Calculated properties

tetragonal Ga8RuY2 [P4/mmm, No. 123] was studied in r²SCAN, where its bare Drude plasma energy equals 4.75 eV, its minimum unscreened ħω_p over polarizations equals 3.81 eV, its lowest plasmon energy equals 14.55 eV, its negative of the ratio of the real to the imaginary part of the permittivity at 633 nm equals 0.17, its solar absorptance of an opaque sample equals 36 % and its T_vis of a 10 nm film equals 16 %. Within r²SCAN+rVV10, cubic Ga3Ba12O4 [Im-3, No. 204] is found to have a bare Drude plasma energy of 1.70 eV, a solar absorptance of an opaque sample of 53 %, a T_vis of a 10 nm film of 45 % and an average interband dielectric loss factor ε″ over the 800–2500 nm band of 23. PdSn6Bi2 [P-62m] was studied in r²SCAN+rVV10, where its bare Drude plasma energy equals 4.71 eV, its minimum unscreened ħω_p over polarizations equals 4.59 eV, its lowest plasmon energy equals 13.44 eV, its negative of the ratio of the real to the imaginary part of the permittivity at 633 nm equals 0.76, its solar absorptance of an opaque sample equals 24 % and its T_vis of a 10 nm film equals 12 %. Within r²SCAN, tetragonal Zn2Mg6Sr [P4/mmm, No. 123] is found to have a bare Drude plasma energy of 6.44 eV, a minimum unscreened ħω_p over polarizations of 6.20 eV, a lowest plasmon energy of 10.83 eV, a negative of the ratio of the real to the imaginary part of the permittivity at 633 nm of 1.1, a solar absorptance of an opaque sample of 19 % and a T_vis of a 10 nm film of 22 %. Ni4AlGe [Pmc21] was studied in r²SCAN, where its bare Drude plasma energy equals 2.94 eV, its minimum unscreened ħω_p over polarizations equals 2.40 eV, its lowest plasmon energy equals 19.12 eV, its negative of the ratio of the real to the imaginary part of the permittivity at 633 nm equals 0.36, its solar absorptance of an opaque sample equals 39 % and its T_vis of a 10 nm film equals 30 %. orthorhombic Ir3Rh3W2 [Amm2, No. 38] was studied in r²SCAN, where its bare Drude plasma energy equals 4.34 eV, its minimum unscreened ħω_p over polarizations equals 4.24 eV, its solar absorptance of an opaque sample equals 38 %, its T_vis of a 10 nm film equals 9 %, its energy width ΔE of the hyperbolic window equals 0.00 eV and its average interband dielectric loss factor ε″ over the 800–2500 nm band equals 39. Within r²SCAN, YPd4Sn [Pbam] is found to have a bare Drude plasma energy of 4.12 eV, a minimum unscreened ħω_p over polarizations of 3.34 eV, a lowest plasmon energy of 10.68 eV, a negative of the ratio of the real to the imaginary part of the permittivity at 633 nm of 0.34, a solar absorptance of an opaque sample of 38 % and a T_vis of a 10 nm film of 32 %. Within r²SCAN, NdIr4B4 [P42/n] is found to have a bare Drude plasma energy of 2.45 eV, a minimum unscreened ħω_p over polarizations of 1.68 eV, a lowest plasmon energy of 19.80 eV, a solar absorptance of an opaque sample of 50 %, a T_vis of a 10 nm film of 23 % and an energy width ΔE of the hyperbolic window of 0.00 eV. monoclinic CuY4Se2S [P2/m, No. 10] was studied in r²SCAN, where its bare Drude plasma energy equals 2.88 eV, its minimum unscreened ħω_p over polarizations equals 2.52 eV, its lowest plasmon energy equals 16.07 eV, its negative of the ratio of the real to the imaginary part of the permittivity at 633 nm equals 0.11, its solar absorptance of an opaque sample equals 54 % and its T_vis of a 10 nm film equals 54 %. rhombohedral BiRh8Y3 [R3m, No. 160] was studied in r²SCAN, where its bare Drude plasma energy equals 3.09 eV, its lowest plasmon energy equals 10.25 eV, its negative of the ratio of the real to the imaginary part of the permittivity at 633 nm equals 0.39, its solar absorptance of an opaque sample equals 34 %, its T_vis of a 10 nm film equals 19 % and its energy width ΔE of the hyperbolic window equals 0.00 eV. Within r²SCAN, tetragonal AlMgSc2 [P4/mmm, No. 123] is found to have a bare Drude plasma energy of 3.50 eV, a minimum unscreened ħω_p over polarizations of 2.70 eV, a lowest plasmon energy of 13.28 eV, a negative of the ratio of the real to the imaginary part of the permittivity at 633 nm of 0.38, a solar absorptance of an opaque sample of 40 % and a T_vis of a 10 nm film of 31 %. orthorhombic Ag2Mg9Ca3 [Immm, No. 71] was studied in r²SCAN, where its bare Drude plasma energy equals 5.17 eV, its minimum unscreened ħω_p over polarizations equals 4.88 eV, its lowest plasmon energy equals 10.40 eV, its negative of the ratio of the real to the imaginary part of the permittivity at 633 nm equals 1.9, its solar absorptance of an opaque sample equals 18 % and its T_vis of a 10 nm film equals 41 %. Within r²SCAN, orthorhombic PdZr3C [Cmcm, No. 63] is found to have a bare Drude plasma energy of 2.76 eV, a minimum unscreened ħω_p over polarizations of 2.22 eV, a lowest plasmon energy of 6.83 eV, a negative of the ratio of the real to the imaginary part of the permittivity at 633 nm of 0.13, a solar absorptance of an opaque sample of 44 % and a T_vis of a 10 nm film of 31 %. hexagonal AlAuTi4C2 [P-6m2, No. 187] was studied in r²SCAN, where its bare Drude plasma energy equals 3.25 eV, its minimum unscreened ħω_p over polarizations equals 2.43 eV, its lowest plasmon energy equals 13.50 eV, its solar absorptance of an opaque sample equals 46 %, its T_vis of a 10 nm film equals 27 % and its energy width ΔE of the hyperbolic window equals 0.00 eV. Within r²SCAN, orthorhombic Ni5Cr3 [Cmmm, No. 65] is found to have a bare Drude plasma energy of 3.62 eV, a minimum unscreened ħω_p over polarizations of 3.32 eV, a lowest plasmon energy of 11.09 eV, a solar absorptance of an opaque sample of 36 %, a T_vis of a 10 nm film of 13 % and an energy width ΔE of the hyperbolic window of 0.00 eV. cubic Mn4MgS8 [F-43m, No. 216] was studied in r²SCAN, where its bare Drude plasma energy equals 2.17 eV, its lowest plasmon energy equals 20.01 eV, its solar absorptance of an opaque sample equals 65 %, its T_vis of a 10 nm film equals 48 % and its average interband dielectric loss factor ε″ over the 800–2500 nm band equals 9.5. tetragonal Au2Cu4Ni [I4/mmm, No. 139] was studied in r²SCAN, where its bare Drude plasma energy equals 5.81 eV, its minimum unscreened ħω_p over polarizations equals 5.69 eV, its negative of the ratio of the real to the imaginary part of the permittivity at 633 nm equals 0.41, its solar absorptance of an opaque sample equals 32 %, its T_vis of a 10 nm film equals 24 % and its energy width ΔE of the hyperbolic window equals 0.00 eV. Within r²SCAN, LaSc2Cu6 [P6/mmm] is found to have a bare Drude plasma energy of 4.60 eV, a minimum unscreened ħω_p over polarizations of 4.22 eV, a lowest plasmon energy of 12.11 eV, a negative of the ratio of the real to the imaginary part of the permittivity at 633 nm of 1.1, a solar absorptance of an opaque sample of 33 % and a T_vis of a 10 nm film of 44 %. rhombohedral Al2Pt7Sr3 [R-3m, No. 166] was studied in r²SCAN, where its bare Drude plasma energy equals 3.33 eV, its minimum unscreened ħω_p over polarizations equals 2.93 eV, its lowest plasmon energy equals 21.48 eV, its negative of the ratio of the real to the imaginary part of the permittivity at 633 nm equals 0.26, its solar absorptance of an opaque sample equals 38 % and its T_vis of a 10 nm film equals 25 %. Within r²SCAN, orthorhombic InCu3La3 [Cmcm, No. 63] is found to have a bare Drude plasma energy of 2.58 eV, a minimum unscreened ħω_p over polarizations of 2.31 eV, a lowest plasmon energy of 11.87 eV, a negative of the ratio of the real to the imaginary part of the permittivity at 633 nm of 0.49, a solar absorptance of an opaque sample of 37 % and a T_vis of a 10 nm film of 29 %. cubic In3Zr [Pm-3m, No. 221] was studied in r²SCAN, where its bare Drude plasma energy equals 6.53 eV, its lowest plasmon energy equals 12.82 eV, its solar absorptance of an opaque sample equals 35 %, its T_vis of a 10 nm film equals 21 % and its average interband dielectric loss factor ε″ over the 800–2500 nm band equals 31. tetragonal AuLa2Sb4 [P-4m2, No. 115] was studied in r²SCAN+rVV10, where its bare Drude plasma energy equals 4.56 eV, its minimum unscreened ħω_p over polarizations equals 1.82 eV, its lowest plasmon energy equals 13.86 eV, its solar absorptance of an opaque sample equals 45 %, its T_vis of a 10 nm film equals 37 % and its energy width ΔE of the hyperbolic window equals 0.13 eV. Within r²SCAN+rVV10, InTa3Se6 [P63/mcm] is found to have a bare Drude plasma energy of 2.73 eV, a minimum unscreened ħω_p over polarizations of 1.89 eV, a lowest plasmon energy of 0.97 eV, a transparency window width above the plasmon energy of 0.65 eV, a solar absorptance of an opaque sample of 69 % and a T_vis of a 10 nm film of 51 %. hexagonal In2IrMg6 [P-62m, No. 189] was studied in r²SCAN, where its bare Drude plasma energy equals 5.07 eV, its minimum unscreened ħω_p over polarizations equals 4.89 eV, its lowest plasmon energy equals 11.74 eV, its negative of the ratio of the real to the imaginary part of the permittivity at 633 nm equals 0.61, its solar absorptance of an opaque sample equals 29 % and its T_vis of a 10 nm film equals 20 %. Within r²SCAN, tetragonal Mn2CeSi2 [I4/mmm, No. 139] is found to have a bare Drude plasma energy of 2.20 eV, a minimum unscreened ħω_p over polarizations of 1.98 eV, a lowest plasmon energy of 15.34 eV, a solar absorptance of an opaque sample of 52 %, a T_vis of a 10 nm film of 23 % and an energy width ΔE of the hyperbolic window of 0.00 eV. monoclinic SnIn4Mg [C2/c, No. 15] was studied in r²SCAN, where its bare Drude plasma energy equals 6.64 eV, its minimum unscreened ħω_p over polarizations equals 6.42 eV, its lowest plasmon energy equals 11.62 eV, its negative of the ratio of the real to the imaginary part of the permittivity at 633 nm equals 1.9, its solar absorptance of an opaque sample equals 13 % and its T_vis of a 10 nm film equals 13 %. Within r²SCAN, ScTiO [P4/nmm] is found to have a bare Drude plasma energy of 2.21 eV, a lowest plasmon energy of 7.27 eV, a negative of the ratio of the real to the imaginary part of the permittivity at 633 nm of 0.37, a solar absorptance of an opaque sample of 46 %, a T_vis of a 10 nm film of 49 % and an average interband dielectric loss factor ε″ over the 800–2500 nm band of 38. Within r²SCAN, YNi4ZnAl2 [R-3m] is found to have a bare Drude plasma energy of 4.78 eV, a minimum unscreened ħω_p over polarizations of 3.77 eV, a lowest plasmon energy of 15.05 eV, a negative of the ratio of the real to the imaginary part of the permittivity at 633 nm of 0.63, a solar absorptance of an opaque sample of 33 % and a T_vis of a 10 nm film of 33 %. hexagonal Nb4GeC2As [P-6m2, No. 187] was studied in r²SCAN, where its bare Drude plasma energy equals 4.29 eV, its minimum unscreened ħω_p over polarizations equals 4.09 eV, its lowest plasmon energy equals 20.61 eV, its negative of the ratio of the real to the imaginary part of the permittivity at 633 nm equals 0.06, its solar absorptance of an opaque sample equals 43 % and its T_vis of a 10 nm film equals 24 %. monoclinic Sc3Y2S7 [C2/m, No. 12] was studied in r²SCAN, where its bare Drude plasma energy equals 2.08 eV, its minimum unscreened ħω_p over polarizations equals 0.75 eV, its lowest plasmon energy equals 1.15 eV, its threshold photon energy ħω_ib for interband absorption equals 0.90 eV, its transparency window width above the plasmon energy equals 0.00 eV and its solar absorptance of an opaque sample equals 75 %. orthorhombic Ga5Cu2Ba [Immm, No. 71] was studied in r²SCAN, where its bare Drude plasma energy equals 5.07 eV, its minimum unscreened ħω_p over polarizations equals 4.38 eV, its lowest plasmon energy equals 12.51 eV, its negative of the ratio of the real to the imaginary part of the permittivity at 633 nm equals 0.31, its solar absorptance of an opaque sample equals 33 % and its T_vis of a 10 nm film equals 16 %. Within r²SCAN, tetragonal Au3AgLa2Ge4 [P-4m2, No. 115] is found to have a bare Drude plasma energy of 4.18 eV, a minimum unscreened ħω_p over polarizations of 3.29 eV, a lowest plasmon energy of 12.87 eV, a solar absorptance of an opaque sample of 42 %, a T_vis of a 10 nm film of 22 % and an energy width ΔE of the hyperbolic window of 0.00 eV.